[r2SCAN] Ag3Cu3P2S8 (P1) (remark: signs depend on the cell's orientation): electro-optic coefficient r11 = -2.25 pm/V, electro-optic coefficient r21 = 1.90 pm/V, electro-optic coefficient r62 = 1.56 pm/V, electro-optic coefficient r31 = 1.35 pm/V, electro-optic coefficient r53 = 1.23 pm/V, electro-optic coefficient r51 = -0.74 pm/V
[r2SCAN and r2SCAN+rVV10] minyulite (KAl2(PO4)2F·4H2O) (remark: signs depend on the cell's orientation): electro-optic coefficient r42 = -2.09 pm/V, electro-optic coefficient r51 = -1.27 pm/V, electro-optic coefficient r13 = -1.16 pm/V, electro-optic coefficient r23 = -1.05 pm/V, electro-optic coefficient r33 = -0.34 pm/V
[r2SCAN and r2SCAN+rVV10] LiBaAs (P-6m2) (remark: signs depend on the cell's orientation): electro-optic coefficient r22 = -5.79 pm/V
[r2SCAN and r2SCAN+rVV10] Ba2ZnHfS5 (Cmc21) (remark: signs depend on the cell's orientation): electro-optic coefficient r51 = 1.59 pm/V, electro-optic coefficient r13 = 1.17 pm/V, electro-optic coefficient r33 = -0.60 pm/V, electro-optic coefficient r23 = -0.38 pm/V, electro-optic coefficient r42 = 0.19 pm/V
[r2SCAN] SrCaAl2Si2N6 (P1) (remark: signs depend on the cell's orientation): electro-optic coefficient r33 = -0.28 pm/V, electro-optic coefficient r62 = 0.26 pm/V, electro-optic coefficient r12 = -0.25 pm/V, electro-optic coefficient r63 = -0.23 pm/V, electro-optic coefficient r41 = -0.23 pm/V, electro-optic coefficient r23 = 0.20 pm/V
[r2SCAN] PtSi3P2 (P1) (remark: signs depend on the cell's orientation): electro-optic coefficient r12 = 1.37 pm/V, electro-optic coefficient r61 = 1.14 pm/V, electro-optic coefficient r21 = 0.77 pm/V, electro-optic coefficient r41 = -0.55 pm/V, electro-optic coefficient r52 = -0.53 pm/V, electro-optic coefficient r62 = 0.51 pm/V